Within r2SCAN+rVV10, Co(IO$_3$)$_3$ (No. 146) is found to have a total spin moment of 0.00 μB/formula unit. Within r2SCAN+D4, Hf2TiS6 (P-3m1) is found to have a net moment of 0.00 μB/formula unit. Within r2SCAN+rVV10, zircon-type LuVO4 (I41/amd) is found to have a total magnetic moment of 0.00 μB per formula unit. Within r2SCAN meta-GGA, LaMn$_2$Pt$_3$ (No. 191) is found to have a net magnetic moment per formula unit of 8.40 μB. rubidium auride (No. 221) was studied in r2SCAN meta-GGA, where its total magnetic moment per formula unit equals 0.00 μB. Within r2SCAN+rVV10, perovskite neodymium scandate (remark: 4f moments left out) is found to have a magnetic moment of 0.00 μB per formula unit. ZrMo$_3$Fe$_3$Sn$_6$ (No. 35) was studied in rSCAN (remark: another spin order may be lower), where its total spin moment per formula unit equals 8.27 μB. Within r2SCAN+U, CaFeSiO$_5$ (No. 15) is found to have a net moment of 0.00 μB/formula unit. Sr$_2$GdCu$_2$TaO$_8$ (No. 140) was studied in r2SCAN+U, where its total spin moment equals 0.00 μB per formula unit. Within HSE06 hybrid DFT, Ba3NbFe2S9 (P-3m1) (remark: another spin order may be lower) is found to have a total magnetic moment of 10.42 μB/formula unit. CdAl$_4$As$_4$S (No. 8) was studied in r2SCAN+rVV10, where its net moment equals 0.00 μB per formula unit. Within r2SCAN+rVV10, CaBeB (No. 51) is found to have a net moment of 0.00 μB/formula unit. T′-neodymium cuprate (No. 139) was studied in DFT (PBE) (remark: other calculations of this phase find no net moment), where its net magnetic moment per formula unit equals 5.68 μB. Within r2SCAN meta-GGA, Fe$_3$Ni (No. 71) is found to have a magnetic moment per formula unit of 9.23 μB. Within r2SCAN+rVV10, Pb$_3$Se$_2$S (No. 62) is found to have a net magnetic moment of 0.00 μB/formula unit. Cu2ZnSiSeS3 (Cm) was studied in r2SCAN meta-GGA, where its total magnetic moment per formula unit equals 0.00 μB.